With MACE-MPA-0 (machine-learned potential), we obtain for Na3CuI4 (space group R-3m) a volume of the conventional unit cell (hexagonal axes, 24 atoms) of 754.5 Å³. Calculations on HgMg4S5 (space group R3m) with HSE06 hybrid DFT yield a volume of the conventional unit cell (hexagonal axes) of 700.2 Å³ and a number of formula units Z of 3. Calculations on PdNi (space group R-3m) with r2SCAN meta-GGA yield a volume of the conventional unit cell (hexagonal axes) of 79.00 Å³ and a number of atoms in the cell of 6. With HSE06+D3(BJ), we obtain for Te3SeO8 (space group Ama2) a volume of the conventional unit cell of 735.3 Å³ and a number of atoms in the cell of 48. Calculations on InAg2Y (space group Fm-3m) with r2SCAN meta-GGA yield a volume of the conventional unit cell (Z = 4) of 336.1 Å³. Calculations on Al2Pt3Ni5 (space group Pm) with r2SCAN meta-GGA yield a volume of the conventional unit cell (Z = 1) of 125.0 Å³. With PBE+U, we obtain for MnFe2As2O10 (space group Fddd) a volume of the conventional unit cell (120 atoms) of 1440 Å³. Calculations on Ga4Co6VMn (space group C2/m) with r2SCAN meta-GGA (remark: doubtful) yield a volume of the conventional unit cell (Z = 2) of 280.6 Å³. With r2SCAN meta-GGA, we obtain for Ac4GeS3 (space group I4/mmm) a volume of the conventional unit cell of 483.5 Å³, a number of atoms in the cell of 16 and a volume per atom of 30.22 Å³. With r2SCAN meta-GGA, we obtain for Ga5Pt2Ti4 (space group P2/m) a volume of the conventional unit cell of 173.8 Å³ and a number of atoms in the cell of 11. Calculations on MgAg14Sb (space group Amm2) with r2SCAN meta-GGA yield a volume of the conventional unit cell of 572.2 Å³ and a number of atoms in the cell of 32. Calculations on Be3IrMn2 (space group P63/mmc) with r2SCAN meta-GGA yield a volume of the conventional unit cell of 134.5 Å³, a number of atoms in the cell of 12 and a volume per atom of 11.21 Å³. Calculations on GeSi5N8 (space group Pm) with r2SCAN meta-GGA yield a volume of the conventional unit cell (14 atoms) of 149.8 Å³ and a volume per atom of 10.70 Å³. Calculations on δ-molybdenum mononitride (space group P63mc) with HSE06 hybrid DFT yield a volume of the conventional unit cell (16 atoms) of 157.2 Å³. With r²SCAN+SOC, we obtain for NiLaO3 (space group R-3c) a volume of the conventional unit cell (hexagonal axes, Z = 6) of 333.5 Å³. With GGA-PBE, we obtain for Ti6BSn2 (space group P-62m) a volume of the conventional unit cell (9 atoms) of 153.0 Å³. Calculations on NaCuF3 (space group Pnma) with SevenNet-0+D3(BJ) (machine-learned potential) (remark: doubtful: it relaxed to a cell whose proportions differ from the given one's by over 8%) yield a volume of the conventional unit cell (20 atoms) of 232.2 Å³. Calculations on WPd2 (space group Immm) with AM05 yield a volume of the conventional unit cell of 86.60 Å³, a number of atoms in the cell of 6 and a volume per atom of 14.43 Å³. With HSE06 hybrid DFT, we obtain for Y4S4TeSe (space group C2/m) a volume of the conventional unit cell of 578.2 Å³ and a number of formula units Z of 2. With AM05, we obtain for YBO2Se (space group Cmc21) a volume of the conventional unit cell of 384.5 Å³ and a number of formula units Z of 4. Calculations on GdSrLiSe3 (space group C2/m) with r²SCAN+rVV10 yield a volume of the conventional unit cell (Z = 4) of 614.2 Å³. Calculations on Al2CuSe3I (space group Cm) with DFT-LDA yield a volume of the conventional unit cell of 338.0 Å³ and a number of formula units Z of 2. Calculations on Ni2Fe3 (space group Pmna) with EAM (force field) yield a volume of the conventional unit cell (Z = 2) of 116.7 Å³. Calculations on Co4RuNiAl2 (space group Cmmm) with GGA-PBEsol yield a volume of the conventional unit cell of 180.7 Å³ and a number of formula units Z of 2. Calculations on WCoP (space group Pnma) with GGA-PBEsol yield a volume of the conventional unit cell (Z = 4) of 142.3 Å³. Calculations on LiLa2C3O9F (space group P-6m2) with DFT-LDA yield a volume of the conventional unit cell (16 atoms) of 179.8 Å³. With r²SCAN+rVV10, we obtain for BaFe2Se4 (space group I4/m) a volume of the conventional unit cell of 353.1 Å³, a number of atoms in the cell of 14 and a volume per atom of 25.22 Å³. With r²SCAN+D3(BJ), we obtain for CoAsO4 (space group C2/m) a volume of the conventional unit cell (12 atoms) of 123.5 Å³. With r²SCAN+rVV10, we obtain for Cu2CrSe4 (space group P-42m) a volume of the conventional unit cell (7 atoms) of 156.2 Å³ and a volume per atom of 22.31 Å³. With r2SCAN meta-GGA, we obtain for Ba2Pt4GeSb3 (space group P-4m2) a volume of the conventional unit cell (Z = 1) of 234.5 Å³. With HSE06 hybrid DFT, we obtain for Cd4SeS2Te (space group Pm) a volume of the conventional unit cell of 229.0 Å³ and a number of formula units Z of 1. Calculations on manganese silicon nitride (space group Pna21) with GGA-PBEsol yield a volume of the conventional unit cell of 166.1 Å³ and a number of atoms in the cell of 16.